## orthorhombic Sr2In2O5(100) grown on hexagonal beryllium oxide (10-10)
r2SCAN+rVV10 results
work of separation: 1.05 J/m²
shortest distance across: 1.55 Å
interface dipole: 1.00 eV

## MnSn2S4 (Imma), S migration by the interstitial mechanism, path: the easiest
r2SCAN on a learned potential's paths results
migration barrier: 0.30 eV

## amorphous alumina with a Sn3Al overlayer
r2SCAN results
remark: a learned potential made the glass; this method failed a lab check: effective work function on HfO₂
effective work function: 4.10 eV

## Cu2SiO3 (Imm2, No. 44)
r2SCAN results
energy above hull: 231 meV/atom
cohesive energy: 5.03 eV/atom
density: 5.08 g/cm³

## Fe-Al compound Fe7Al (I4/mmm, No. 139), +3.6% (001) biaxial strain
MACE-MPA-0 (machine-learned potential) results
energy relative to the unstrained cell: 19.62 meV/atom
mean in-plane stress, positive in tension: 7.151 GPa

## molybdenum sulfoselenide (P-3m1, No. 164), fluorine-for-selenium substitution (FSe), growth conditions giving the lowest defect formation energy
r2SCAN+rVV10 with HSE06 band edges results
formation energy with Fermi level at valence band top (charge +1): 0.89 eV
formation energy with Fermi level at valence band top (charge 0): 1.29 eV
formation energy with Fermi level at valence band top (charge -1): 2.49 eV

## Ba-Pt-Ga compound Ba3Pt4Ga4 (Cmcm, No. 63)
r2SCAN results
electrons per atom (filled shells, Ba 5p): 6.0
band centre from the Fermi level (filled shells, Ba 5p): -13.92 eV
electrons per atom (filled shells, Pt 5d): 9.2
band centre from the Fermi level (filled shells, Pt 5d): -3.16 eV
electrons per atom (filled shells, Ga 4s): 1.3
band centre from the Fermi level (filled shells, Ga 4s): -6.41 eV

## PrEr3S6 (P21/m)
r2SCAN results
strongest infrared line: 188 cm-1
strongest infrared line's intensity: 1345 km/mol
total infrared intensity: 4869 km/mol
highest polar longitudinal frequency: 352 cm-1

## Sc-Fe-Pd compound ScFePd6 (P4/mmm, No. 123)
r2SCAN results
volume: 15 Å³/atom

## Sc2NbCo5Si2 (scandium niobium cobalt silicide) (P4/mbm, No. 127)
r2SCAN results
nearest neighbours (Co–Si): 2.25 Å
nearest neighbours (Nb–Co): 2.58 Å
nearest neighbours (Sc–Si): 2.67 Å

## Zn-Mg-Al-Ga-O glass (cation ratio Zn:Mg:Al:Ga = 49:26:18:7)
r2SCAN+rVV10 results
remark: a learned potential made the glass
Cahill-Pohl minimum thermal conductivity at 300 K: 1.1 W/(m K)
Cahill-Pohl minimum thermal conductivity at high temperature: 1.3 W/(m K)
longitudinal speed of sound: 5.94 km/s
transverse speed of sound: 3.05 km/s

## CeAs5 (P21/m)
PBEsol results
density of states within about 0.4 eV of the Fermi level: 1.623 states/eV per atom
spin polarisation near the Fermi level: 32.11 %
largest spin moment on one atom: 0.382 μB

## CoHfTe2 (cobalt hafnium telluride) (Cmce, No. 64)
r2SCAN+rVV10 results
states at the Fermi level per eV per atom of its element (Co 3d): 0.43
states at the Fermi level per eV per atom of its element (Hf 5d): 0.16
states at the Fermi level per eV per atom of its element (Te 5s): 0.003
states at the Fermi level per eV per atom of its element (Te 5p): 0.13

## cubic spinel zinc aluminum sulfide, 300 K
r2SCAN results
cubic forces at classical thermal displacements percent of harmonic: 16
four phonon percent of heat carrying phonons scattering: 4
tunnelling percent of conductivity: 5

## Rb3Tl3CaBr8 (rubidium thallium calcium bromide) (R-3m, No. 166)
HSE06 results
calculated least direct gap: 4.61 eV
calculated band gap with spin-orbit coupling: 4.15 eV
calculated least direct gap with spin-orbit coupling: 4.37 eV

## Mg2Au2Ga (Immm), +3% biaxial strain in the (010) plane
PBEsol results
density of states within about 0.2 eV of the Fermi level: 0.318 states/eV per atom
energy relative to the unstrained cell: 11.81 meV/atom
mean in-plane stress, positive in tension: 3.545 GPa